First-principles data

* C3F (R-3m, No. 166): rev-vdW-DF2 conventional cell volume (hexagonal axes, Z = 6) 165.4 Å³
* InCuAgY (Imm2, No. 44): HSE12s conventional cell volume 159.9 Å³, number of formula units Z 2, volume per atom 19.98 Å³
* Rh2Mg3La2 (C2/m, No. 12): r2SCAN conventional cell volume (14 atoms) 321.2 Å³
* AlInAsCl (R3m, No. 160): optB88-vdW conventional cell volume (hexagonal axes) 354.7 Å³, number of atoms in the cell 12